DFT results

formula	symmetry	functional	atomic volume [Å^3/atom]
orthorhombic Ca<sub>3</sub>LaGaSb<sub>4</sub>	Pmmm	r2SCAN	31.3
rhombohedral La<sub>2</sub>Y	R-3m	r2SCAN	36.6
orthorhombic CaCd<sub>3</sub>O<sub>4</sub>	Imm2	r2SCAN	15.5
hexagonal UNiZn	P-62m	r2SCAN	16.9